Simulation summary

hexagonal molybdenum ditelluride / r2SCAN+rVV10 / unit-cell volume 154.1 Å³ / number of formula units Z 2
Ba2CdNbO6 (Fm-3m) / DFT (r2SCAN) / unit-cell volume (Z = 4) 588.8 Å³ / volume per atom 14.72 Å³